Calculations on Al₃PAs₂ (#156) with PET-OMAD-S (machine-learned potential) yield a unit-cell volume (6 atoms) of 132.3 Å³.
Calculations on SmMgPd (P-62m) with r2SCAN yield a cell volume of 201.2 Å³, a number of atoms in the cell of 9 and a volume per atom of 22.36 Å³.
Calculations on ordered CdSe₀.₂Te₀.₈ (#139) with SevenNet-l3i5 (machine-learned potential) yield a volume of the unit cell (20 atoms) of 557.7 Å³.
With r2SCAN, we obtain for YRhF7 (P21/c) a unit cell volume (Z = 4) of 499.3 Å³.
Calculations on antiperovskite Sc₃InN (#221) with r²SCAN-L yield a cell volume V (Z = 1) of 88.40 Å³.
With SevenNet-0+D3(BJ) (machine-learned potential), we obtain for Sr2TiZrO6 (I4/m) a unit cell volume (20 atoms) of 260.8 Å³.
Calculations on Cu₂Pt (#227) with PBEsol yield a unit-cell volume (24 atoms) of 298.4 Å³.
With MACE-MPA-0+D3(BJ) (machine-learned potential), we obtain for In₂AlGaS₆ (#8) a unit cell volume of 414.8 Å³ and a number of formula units Z of 2.
With LDA, we obtain for Zn2SeTe (P3m1) a volume of the unit cell of 96.37 Å³, a number of formula units Z of 1 and a volume per atom of 24.09 Å³.
Calculations on Eu₂YMn (#62) with PBE+U yield a unit-cell volume of 528.8 Å³, a number of atoms in the cell of 16 and a volume per atom of 33.05 Å³.
With HISS, we obtain for ZrNbMoN₃ (#182) a unit-cell volume of 128.9 Å³, a number of formula units Z of 2 and a volume per atom of 10.74 Å³.
With r2SCAN, we obtain for Sc₂ZrN₃ (#12) a volume of the conventional unit cell (24 atoms) of 277.9 Å³ and a volume per atom of 11.58 Å³.